Calculated properties

Crystal  Symmetry  Case  Theory  Remark  Result  experiment
hexagonal Ca5Ir3O12  P-62m, #189  Hf_Ir defect, 1 of 6 replaced  TM  -  density of states within about 0.4 eV of the Fermi level 0.558 states/eV per atom  -
P41212 MgAs4(101) on I4/mmm Sr3Ti2O7(001)  -  -  r2SCAN+rVV10  -  work of separation 0.626 J/m²; shortest distance across 1.92 Å; interface dipole 2.47 eV  -
CuScTe2  P-421m  -  r2SCAN+rVV10 shifted to the HSE06 gap  -  refractive index at 589 nm (across c) 4.33; refractive index at 589 nm (along c) 4.00  -
δ′-Ti2N  I41/amd  +2.4% uniaxial strain along [001]  PBEsol  -  density of states within about 0.2 eV of the Fermi level 0.395 states/eV per atom; energy relative to the unstrained cell 5.833 meV/atom; uniaxial stress, positive in tension 6.526 GPa  -
WHfVO6  P2  -  MACE-MPA-0 (machine-learned potential)  doubtful: it relaxed to a cell whose proportions differ from the given one's by over 8%  lowest optical phonon at the zone centre (negative if imaginary) 58.33 cm⁻¹  -
triclinic ZnFeF5  P-1, #2  -  r2SCAN+U  -  elastic constant (C45) -13.4 GPa; elastic constant (C46) 4.9 GPa; elastic constant (C56) -20.5 GPa  -
cubic indium(III) arsenide  F-43m, #216  -  r2SCAN+rVV10  -  electron effective mass 0.02 electron masses  electron mass = 0.023 m_e (cubic)
Ca5AgGa2  I4/mcm  -  r2SCAN  -  resistivity times mean free path along worst axis 32.2 ×10⁻¹⁶ Ω m²  -